Simulation summary

formula & space group & system & theory & result \\
\hline
Ag2TeSe & Cm, No. 8 & holes & HSE06 + SOC & highest power factor over relaxation time (300 K) 0.43 ×10¹⁰ W/(m K² s); highest power factor over relaxation time (600 K) 1.5 ×10¹⁰ W/(m K² s); highest power factor over relaxation time (900 K) 2.8 ×10¹⁰ W/(m K² s) \\
AlIrRuMn & F-43m, No. 216 & 99Ru Mössbauer parameters & r²SCAN & isomer shift against Ru metal (Ru) -0.37 mm/s; quadrupole coupling (Ru) 0.00 mm/s; field gradient Vzz (Ru) 0.009 ×10²¹ V/m²; field gradient's asymmetry (Ru) 0.00 \\
Ag2Sr2PSb & P-6m2, No. 187 & - & AM05 & calculated band gap 0.00 eV \\
Pd2ScSi2 & I4/mmm, No. 139 & - & r²SCAN & nearest neighbours (Si–Si) 2.26 Å; nearest neighbours (Pd–Si) 2.43 Å; nearest neighbours (Sc–Si) 3.04 Å \\